Computed values

r2SCAN+rVV10 predicts that the trigonal Tl<sub>2</sub>SnAs<sub>2</sub>S<sub>6</sub> (10-11) surface (P-3) (S-terminated, with Tl beneath, from the bulk band edges) has a conduction band minimum below the vacuum level of 4.62 eV.
DFT-HSE06 predicts that the (1 -1 0) surface of F6RuSr (P-1) (outermost layer F, subsurface F and F, from the bulk band edges) has a conduction band minimum below the vacuum level of 6.03 eV.
DFT-r2SCAN gives the orthorhombic BaCuScS<sub>3</sub> (1 0 0) surface (Cmcm) (BaCuScS<sub>3</sub>-terminated, with BaCuScS<sub>3</sub> beneath, from the bulk band edges) a conduction band minimum below the vacuum level of 2.96 eV.
r2SCAN+rVV10 gives the (010) surface of Ag2TeS3 (Cmc21) (ending in S over Te and Ag2S2, from the bulk band edges) a conduction band minimum below the vacuum level of 3.80 eV.